Computed values

Task: estimate the r²SCAN result for SrCa3Ti4O12 [Pm].
Answer: vibrational entropy S$_{vib}$ at T = 50 K 18 J/(mol K), vibrational entropy S$_{vib}$ at T = 100 K 88 J/(mol K), vibrational entropy S$_{vib}$ at T = 200 K 252 J/(mol K), vibrational entropy S$_{vib}$ at T = 298 K 394 J/(mol K), vibrational entropy S$_{vib}$ at T = 600 K 698 J/(mol K) and vibrational entropy S$_{vib}$ at T = 1000 K 942 J/(mol K)

Q: What does r²SCAN give for Ti$_3$NbC$_4$ [Cmmm, No. 65]?
A: The vibrational entropy S$_{vib}$ at T = 50 K is 2.4 J/(mol K), the vibrational entropy S$_{vib}$ at T = 100 K is 16.0 J/(mol K), the vibrational entropy S$_{vib}$ at T = 200 K is 62.4 J/(mol K), the vibrational entropy S$_{vib}$ at T = 298 K is 110.4 J/(mol K), the vibrational entropy S$_{vib}$ at T = 600 K is 224.0 J/(mol K) and the vibrational entropy S$_{vib}$ at T = 1000 K is 320.0 J/(mol K).

Q: What does r2SCAN+rVV10 give for BaCa$_3$Se$_4$ [P4/mmm, No. 123]?
A: The vibrational entropy S$_{vib}$ at T = 50 K is 38.4 J/(mol K), the vibrational entropy S$_{vib}$ at T = 100 K is 117.6 J/(mol K), the vibrational entropy S$_{vib}$ at T = 200 K is 234.4 J/(mol K), the vibrational entropy S$_{vib}$ at T = 298 K is 309.6 J/(mol K), the vibrational entropy S$_{vib}$ at T = 600 K is 446.4 J/(mol K) and the vibrational entropy S$_{vib}$ at T = 1000 K is 548.0 J/(mol K).

Q: What does r2SCAN+rVV10 give for RhSF [P3m1, No. 156]?
A: The vibrational entropy S$_{vib}$ at T = 50 K is 4.8 J/(mol K), the vibrational entropy S$_{vib}$ at T = 100 K is 17.1 J/(mol K), the vibrational entropy S$_{vib}$ at T = 200 K is 45.6 J/(mol K), the vibrational entropy S$_{vib}$ at T = 298 K is 69.3 J/(mol K), the vibrational entropy S$_{vib}$ at T = 600 K is 117.3 J/(mol K) and the vibrational entropy S$_{vib}$ at T = 1000 K is 154.5 J/(mol K).

Task: estimate the r²SCAN result for Ba$_2$Y(BO$_3$)$_2$Cl [P2$_1$/m, No. 11].
Answer: vibrational entropy S$_{vib}$ at T = 50 K 30 J/(mol K), vibrational entropy S$_{vib}$ at T = 100 K 91 J/(mol K), vibrational entropy S$_{vib}$ at T = 200 K 197 J/(mol K), vibrational entropy S$_{vib}$ at T = 298 K 276 J/(mol K), vibrational entropy S$_{vib}$ at T = 600 K 445 J/(mol K) and vibrational entropy S$_{vib}$ at T = 1000 K 586 J/(mol K)

Q: What does r2SCAN+U give for ZnMnGeO$_4$ [Pnma, No. 62]?
A: The vibrational entropy S$_{vib}$ at T = 50 K is 9.1 J/(mol K), the vibrational entropy S$_{vib}$ at T = 100 K is 37.1 J/(mol K), the vibrational entropy S$_{vib}$ at T = 200 K is 96.6 J/(mol K), the vibrational entropy S$_{vib}$ at T = 298 K is 146.3 J/(mol K), the vibrational entropy S$_{vib}$ at T = 600 K is 252.0 J/(mol K) and the vibrational entropy S$_{vib}$ at T = 1000 K is 336.7 J/(mol K).

Q: What does r²SCAN give for CaAu2(SO4)4 [C2/m]?
A: The vibrational entropy S$_{vib}$ at T = 50 K is 44 J/(mol K), the vibrational entropy S$_{vib}$ at T = 100 K is 124 J/(mol K), the vibrational entropy S$_{vib}$ at T = 200 K is 281 J/(mol K), the vibrational entropy S$_{vib}$ at T = 298 K is 412 J/(mol K), the vibrational entropy S$_{vib}$ at T = 600 K is 715 J/(mol K) and the vibrational entropy S$_{vib}$ at T = 1000 K is 978 J/(mol K).

Task: estimate the r2SCAN+rVV10 result for Ca2As [I4/mmm].
Answer: vibrational entropy S$_{vib}$ at T = 50 K 11.1 J/(mol K), vibrational entropy S$_{vib}$ at T = 100 K 38.1 J/(mol K), vibrational entropy S$_{vib}$ at T = 200 K 80.7 J/(mol K), vibrational entropy S$_{vib}$ at T = 298 K 108.6 J/(mol K), vibrational entropy S$_{vib}$ at T = 600 K 159.6 J/(mol K) and vibrational entropy S$_{vib}$ at T = 1000 K 197.4 J/(mol K)

Task: estimate the r²SCAN result for Ag$_3$(AsO$_4$)$_2$ [P2$_1$/c, No. 14].
Answer: vibrational entropy S$_{vib}$ at T = 50 K 36 J/(mol K), vibrational entropy S$_{vib}$ at T = 100 K 101 J/(mol K), vibrational entropy S$_{vib}$ at T = 200 K 217 J/(mol K), vibrational entropy S$_{vib}$ at T = 298 K 308 J/(mol K), vibrational entropy S$_{vib}$ at T = 600 K 503 J/(mol K) and vibrational entropy S$_{vib}$ at T = 1000 K 660 J/(mol K)

Q: What does r2SCAN+rVV10 give for Bi4SnTe7 [P-3m1]?
A: The vibrational entropy S$_{vib}$ at T = 50 K is 132 J/(mol K), the vibrational entropy S$_{vib}$ at T = 100 K is 293 J/(mol K), the vibrational entropy S$_{vib}$ at T = 200 K is 486 J/(mol K), the vibrational entropy S$_{vib}$ at T = 298 K is 604 J/(mol K), the vibrational entropy S$_{vib}$ at T = 600 K is 811 J/(mol K) and the vibrational entropy S$_{vib}$ at T = 1000 K is 964 J/(mol K).

Task: estimate the r²SCAN result for BiInO$_4$ [P2/c, No. 13].
Answer: vibrational entropy S$_{vib}$ at T = 50 K 10.2 J/(mol K), vibrational entropy S$_{vib}$ at T = 100 K 35.4 J/(mol K), vibrational entropy S$_{vib}$ at T = 200 K 86.4 J/(mol K), vibrational entropy S$_{vib}$ at T = 298 K 129.0 J/(mol K), vibrational entropy S$_{vib}$ at T = 600 K 220.2 J/(mol K) and vibrational entropy S$_{vib}$ at T = 1000 K 294.0 J/(mol K)

Q: What does r2SCAN+rVV10 give for CrVS$_4$ [P-6m2, No. 187]?
A: The vibrational entropy S$_{vib}$ at T = 50 K is 6.6 J/(mol K), the vibrational entropy S$_{vib}$ at T = 100 K is 27.6 J/(mol K), the vibrational entropy S$_{vib}$ at T = 200 K is 83.4 J/(mol K), the vibrational entropy S$_{vib}$ at T = 298 K is 130.2 J/(mol K), the vibrational entropy S$_{vib}$ at T = 600 K is 226.2 J/(mol K) and the vibrational entropy S$_{vib}$ at T = 1000 K is 300.6 J/(mol K).

Q: What does r²SCAN give for NaScAs$_2$O$_7$ [C2, No. 5]?
A: The vibrational entropy S$_{vib}$ at T = 50 K is 21 J/(mol K), the vibrational entropy S$_{vib}$ at T = 100 K is 63 J/(mol K), the vibrational entropy S$_{vib}$ at T = 200 K is 150 J/(mol K), the vibrational entropy S$_{vib}$ at T = 298 K is 222 J/(mol K), the vibrational entropy S$_{vib}$ at T = 600 K is 381 J/(mol K) and the vibrational entropy S$_{vib}$ at T = 1000 K is 513 J/(mol K).

Q: What does r2SCAN+U give for melilite Sr$_2$CoGe$_2$O$_7$?
A: The vibrational entropy S$_{vib}$ at T = 50 K is 26 J/(mol K), the vibrational entropy S$_{vib}$ at T = 100 K is 85 J/(mol K), the vibrational entropy S$_{vib}$ at T = 200 K is 193 J/(mol K), the vibrational entropy S$_{vib}$ at T = 298 K is 277 J/(mol K), the vibrational entropy S$_{vib}$ at T = 600 K is 457 J/(mol K) and the vibrational entropy S$_{vib}$ at T = 1000 K is 602 J/(mol K).

Q: What does r2SCAN+rVV10 give for AmOI [P4/nmm]?
A: The vibrational entropy S$_{vib}$ at T = 50 K is 20.4 J/(mol K), the vibrational entropy S$_{vib}$ at T = 100 K is 47.7 J/(mol K), the vibrational entropy S$_{vib}$ at T = 200 K is 86.4 J/(mol K), the vibrational entropy S$_{vib}$ at T = 298 K is 112.5 J/(mol K), the vibrational entropy S$_{vib}$ at T = 600 K is 162.6 J/(mol K) and the vibrational entropy S$_{vib}$ at T = 1000 K is 200.1 J/(mol K).

Task: estimate the r²SCAN result for SrO [P63/mmc].
Answer: vibrational entropy S$_{vib}$ at T = 50 K 3.4 J/(mol K), vibrational entropy S$_{vib}$ at T = 100 K 14.6 J/(mol K), vibrational entropy S$_{vib}$ at T = 200 K 37.2 J/(mol K), vibrational entropy S$_{vib}$ at T = 298 K 54.0 J/(mol K), vibrational entropy S$_{vib}$ at T = 600 K 87.0 J/(mol K) and vibrational entropy S$_{vib}$ at T = 1000 K 112.0 J/(mol K)
Measurements on SrO (Fm-3m) find a standard entropy of 54.4 J/(mol K) (298 K).